Computed values

r²SCAN+rVV10 run on RhAl2Se5 [R-3m] finished: E_form = -0.64 eV per atom
DFT (r2SCAN) run on Pd5IrMg6 [Cmmm] finished: E_form = -0.67 eV per atom
DFT (r2SCAN) run on Fe2TaTi3 [P4/mmm] finished: E_form = -0.11 eV per atom
DFT (r2SCAN) run on Rh4Sr3Ge4 [Immm] finished: E_form = -0.75 eV per atom
r²SCAN+D3(BJ)-ATM run on Ca5SrO6 [C2/m] (remark: doubtful: it includes the strain energy of another functional's geometry) finished: E_form = -3.22 eV per atom
DFT (r2SCAN) run on Ga3La2Ge [Pmm2] finished: E_form = -0.85 eV per atom
hybrid DFT (HSE06) run on Co5PbGe [P4/mmm] (remark: doubtful: the cell isn't fully relaxed) finished: E_form = 0.17 eV per atom
DFT (PBEsol) run on Na2MgI4 [Cmmm] finished: E_form = -1.36 eV per atom
r²SCAN+rVV10 run on Bi2Sn2MgY2Li [P-4m2] finished: E_form = -0.69 eV per atom
WC run on Sn2Mn3S2 [R-3m] (remark: doubtful: it includes the strain energy of another functional's geometry) finished: E_form = -0.41 eV per atom
DFT (r2SCAN) run on Pt5Ba8 [Amm2] finished: E_form = -0.73 eV per atom
OFR2 run on PbIn4Au2 [I4mm] (remark: doubtful: it includes the strain energy of another functional's geometry) finished: E_form = -0.07 eV per atom